Calculated properties

Ag2SiF6 (C2/m), holes by r2SCAN + SOC (remark: The holes are so heavy that they may hop rather than move in bands, which the calculation assumes) → thermoelectric power (TEP) at 600 K with doping of 1e+18 per cubic centimetre 915 uV/K, thermoelectric power (TEP) at 600 K with doping of 1e+19 per cubic centimetre 717 uV/K, thermoelectric power (TEP) at 600 K with doping of 1e+20 per cubic centimetre 518 uV/K, thermoelectric power (TEP) at 600 K with doping of 1e+21 per cubic centimetre 321 uV/K
Rb₃BaNi₂F₉ (No. 164) by r2SCAN+U → ab-plane hole mass 48 mₑ
Li3TaSe4 (P-43m) by HSE → calculated minimum direct energy gap 3.79 eV, calculated E_gap with SO coupling 3.45 eV
Cs2Mg(H2P2O7)2·2H2O (P-1), holes by HSE06 + SOC (remark: The holes are so heavy that they may hop rather than move in bands, which the calculation assumes) → highest power factor normalised by the relaxation time at room temperature 1.6 ×10¹⁰ W/(m K² s), highest power factor normalised by the relaxation time at 600 K 1.5 ×10¹⁰ W/(m K² s), highest power factor normalised by the relaxation time at 900 K 1.6 ×10¹⁰ W/(m K² s)